Computed values

Task: estimate the MACE-MPA-0 (machine-learned potential) result for B2 CoFe.
Answer: conventional cell volume (2 atoms) 23.32 Å³

Task: estimate the r2SCAN meta-GGA result for NaCl-type strontium oxide.
Answer: conventional cell volume (8 atoms) 138.2 Å³

Task: estimate the PBE+D3(BJ) result for 1T-hafnium diselenide.
Answer: conventional cell volume (3 atoms) 72.62 Å³ and volume per atom 24.21 Å³

Task: estimate the PET-OMat-S (machine-learned potential) result for tetragonal Na₂Mg₂SbBi in P4mm, tetragonal.
Answer: conventional cell volume (6 atoms) 173.5 Å³

Q: What does r2SCAN meta-GGA give for tetragonal PdCuSn in P4/nmm, tetragonal?
A: The conventional cell volume is 100.7 Å³, the number of formula units Z is 2 and the volume per atom is 16.78 Å³.

Q: What does HSE06 hybrid DFT give for LiSc4Ru2 in R-3m?
A: The conventional cell volume (hexagonal axes) is 396.2 Å³, the number of atoms in the cell is 21 and the volume per atom is 18.87 Å³.

Task: estimate the r2SCAN+D4 result for triclinic C₁₄H₁₀Ga₂Cl₄O₄ in P1̄, triclinic.
Answer: conventional cell volume 448.6 Å³ and number of atoms in the cell 34

Q: What does LAK give for Ba2AlTaO6 in P4/mmm?
A: The conventional cell volume (10 atoms) is 131.8 Å³.

Q: What does r2SCAN+rVV10 give for trigonal HgCd₂Br₆ in P3̄1m, trigonal?
A: The conventional cell volume is 260.5 Å³ and the number of atoms in the cell is 9.

Q: What does r2SCAN meta-GGA give for rhombohedral ScY₂Ga₂N₅ in R3m, rhombohedral?
A: The conventional cell volume (hexagonal axes) is 439.6 Å³, the number of atoms in the cell is 30 and the volume per atom is 14.65 Å³.

Task: estimate the DFT (PBEsol) result for tetragonal TaAu₄Ag in P4/mmm, tetragonal.
Answer: conventional cell volume (Z = 1) 101.5 Å³

Task: estimate the r2SCAN meta-GGA result for A15 Zr₃Au.
Answer: conventional cell volume (8 atoms) 167.1 Å³

Task: estimate the PBE0 result for tetragonal TlGaTe₂ (thallium gallium telluride) in I4/mcm, tetragonal.
Answer: conventional cell volume (16 atoms) 507.4 Å³

Task: estimate the r2SCAN meta-GGA result for monoclinic NaCaSbO₄ in P2₁/c, monoclinic.
Answer: conventional cell volume 364.6 Å³, number of formula units Z 4 and volume per atom 13.02 Å³

Q: What does HSE06 hybrid DFT give for hexagonal YPO₄ (yttrium phosphate) in P6₂22, hexagonal?
A: The conventional cell volume is 365.5 Å³, the number of formula units Z is 3 and the volume per atom is 20.31 Å³.

Task: estimate the r2SCAN+rVV10 result for orthorhombic LiRhRuI₆ in Fdd2, orthorhombic.
Answer: conventional cell volume 2161 Å³, number of formula units Z 8 and volume per atom 30.02 Å³

Q: What does DFT (PBEsol) give for monoclinic Zr₂VN₃ in C2/m, monoclinic?
A: The conventional cell volume (Z = 2) is 131.7 Å³.

Task: estimate the rMS-RPBEl result for tetragonal KAgC₂ in P4/mmm, tetragonal.
Answer: conventional cell volume (Z = 1) 106.1 Å³

Task: estimate the r2SCAN+rVV10 result for cubic Cs₆OSe₂ in Fm3̄m, cubic.
Answer: conventional cell volume (36 atoms) 1333 Å³

Task: estimate the r2SCAN meta-GGA result for triclinic Ag₃Si₄H₄I₃ in P1̄, triclinic.
Answer: conventional cell volume (28 atoms) 733.9 Å³

Task: estimate the MACE-MPA-0 (machine-learned potential) result for orthorhombic ZrHf₃O₈ in Cmmm, orthorhombic.
Answer: conventional cell volume 309.3 Å³ and number of formula units Z 2

Q: What does r2SCAN meta-GGA give for orthorhombic SrAgSn in Pnma, orthorhombic?
A: The conventional cell volume is 326.3 Å³ and the number of atoms in the cell is 12.

Q: What does r2SCAN+rVV10 give for triclinic RhSbTeO₆ in P1̄, triclinic?
A: The conventional cell volume (Z = 4) is 432.0 Å³.

Q: What does r2SCAN+rVV10 give for InGa3S5 in P21?
A: The conventional cell volume (Z = 2) is 413.3 Å³ and the volume per atom is 22.96 Å³.